Formula & Space group & Method & Result \\
\hline
CSi9 & No. 82 & DFT-PBEsol & unit cell volume 352.6 Å³; number of atoms in the cell 20 \\
HgIn2PbCl4 & C2/m & PBE0+SOC & unit cell volume 510.5 Å³; number of formula units Z 2 \\